When hexagonal Fe2 Ge1 Nb4 in P6/mmm, No. 191 (double counting: fixed, bands: r2scan, kelvin: 600) is calculated with r2SCAN+DMFT at 600 K with a fixed double counting, the magnetic-ion character at the poorer band edge in DMFT, set to 0 if gapless or if a wide band determines the gap is 0.00 %.